Computed values

* LaBi3Te6 (space group P21/m), interstitial Bi, in the growth that favours it most: r2SCAN+rVV10 with HSE06 band edges formation energy with Fermi level at valence band top (charge +3) -0.33 eV, formation energy with Fermi level at valence band top (charge +1) 0.56 eV
* Zn4TeSe3 (space group R3m), Li substituting for Zn, 3a site (0, 0, 0.75), most favorable growth conditions for the defect: r2SCAN+rVV10 with HSE06 band edges formation energy with Fermi level at valence band top (charge 0) 0.48 eV, formation energy with Fermi level at valence band top (charge -1) 0.56 eV
* UCoSiC (space group P4/nmm): r2SCAN net magnetic moment 0.00 μB per atom
* amorphous Zn0.46In0.2Ga0.17Si0.17O1.355: r2SCAN+rVV10 (remark: a learned potential made the glass; this method failed its lab check; its conductivities tend to be low) Allen-Feldman thermal conductivity at 300 K 0.670 W/(m K), thermal diffusivity at 300 K 0.273 mm²/s